PET-OMat-S (machine-learned potential) predicts that Sn2Ni3Cu2 in C2/m, #12 has a cell volume of 224.6 Å³ and a number of atoms in the cell of 14.
DFT (PBE) gives MnFe2PtNi8 in P4mm a cell volume of 140.3 Å³ and a number of atoms in the cell of 12.
r2SCAN+rVV10 predicts that U2MnO6 in Immm, #71 has a cell volume of 220.5 Å³ and a number of atoms in the cell of 18.
DFT (r2SCAN) predicts that C54-titanium disilicide has a cell volume of 335.4 Å³ and a number of formula units Z of 8.
DFT (r2SCAN) predicts that In3AuPd4Ba2 in P-4m2, #115 has a cell volume (Z = 1) of 242.7 Å³ and a volume per atom of 24.27 Å³.
DFT (PBEsol) gives gallium phosphide (GaP) in R-3m, #166 a cell volume (hexagonal axes, 12 atoms) of 241.9 Å³ and a volume per atom of 20.16 Å³.
hybrid DFT (HSE06) predicts that RbMgAsO4 in P21/m has a cell volume (Z = 2) of 257.6 Å³ and a volume per atom of 18.40 Å³.
vdW-DF2 predicts that CePtSi in P63/mmc has a cell volume of 135.2 Å³ and a number of atoms in the cell of 6.
PBE+U predicts that In6Fe6Eu in Immm, #71 has a cell volume of 463.8 Å³ and a number of formula units Z of 2.
DFT (r2SCAN) predicts that rock-salt niobium carbide in Fm-3m, #225 has a cell volume of 89.99 Å³, a number of formula units Z of 4 and a volume per atom of 11.25 Å³.
DFT (PBEsol) gives LiH2OCl in Pmma a cell volume (10 atoms) of 108.7 Å³.
PET-OMat-S (machine-learned potential) predicts that YCoC2 in Amm2 has a cell volume of 96.27 Å³ and a number of atoms in the cell of 8.
optB86b-vdW gives PbSnGe2 in P-4m2, #115 a cell volume of 125.1 Å³ and a number of formula units Z of 1.
PET-OMat-S (machine-learned potential) predicts that ZrTi2C3 in Immm, #71 has a cell volume of 134.5 Å³ and a number of atoms in the cell of 12.
r2SCANh predicts that TiGe11N16 in Pm has a cell volume (Z = 1) of 346.4 Å³.
DFT (PBEsol) predicts that Zn5MgNi in P4/mmm, #123 has a cell volume of 104.8 Å³, a number of atoms in the cell of 7 and a volume per atom of 14.97 Å³.
SevenNet-l3i5 (machine-learned potential) predicts that ScCsS2 in R-3m, #166 has a cell volume (hexagonal axes) of 313.2 Å³ and a number of formula units Z of 3.
hybrid DFT (HSE06) gives MgZn4Cd3S2Se2Te4 in P1 a cell volume (16 atoms) of 441.1 Å³.
DFT (r2SCAN) gives Mo4TaHf3C8 in P63/mmc, #194 a cell volume (Z = 2) of 353.6 Å³.
DFT (PBEsol) predicts that silver orthotellurate (Ag6TeO6) in R-3, #148 has a cell volume (hexagonal axes) of 549.5 Å³ and a number of atoms in the cell of 39.
DFT (r2SCAN) predicts that ordered In0.5Al0.5P0.5Sb0.5 in Pmm2, #25 has a cell volume (12 atoms) of 323.5 Å³.
optPBE-vdW gives bismuth sulfide (Bi2S3) in R-3c, #167 a cell volume (hexagonal axes) of 855.4 Å³, a number of atoms in the cell of 30 and a volume per atom of 28.51 Å³.
DFT-LDA gives V2SSe2Te in P3m1, #156 (remark: doubtful) a cell volume of 114.2 Å³ and a number of formula units Z of 1.
GFN1-xTB (tight binding) gives SnSi6C in Cm a cell volume (16 atoms) of 311.3 Å³.
DFT (PBE) gives orthorhombic lanthanum indate in Pnma, #62 a cell volume (Z = 4) of 289.5 Å³.
DFT (r2SCAN) gives AlSeO3F in P3, #143 a cell volume of 94.02 Å³ and a number of formula units Z of 1.
DFT (r2SCAN) gives GaAl5PAs5 in P3m1 a cell volume of 269.6 Å³ and a number of atoms in the cell of 12.
PBE+D3(BJ) gives Bi4Se5Te in C2/m a cell volume of 579.8 Å³, a number of formula units Z of 2 and a volume per atom of 28.99 Å³.
GFN1-xTB (tight binding) gives cubic BAs in F-43m a cell volume of 104.5 Å³ and a number of atoms in the cell of 8.
DFT (r2SCAN) predicts that BaLiSF in P4/nmm, #129 has a cell volume of 159.4 Å³ and a number of atoms in the cell of 8.
r2SCAN+U predicts that FeSrSbO5 in Pbam, #55 has a cell volume (Z = 4) of 423.0 Å³.
r2SCAN+U predicts that Co3La2SrO9 in P1, #1 has a cell volume (Z = 2) of 340.8 Å³.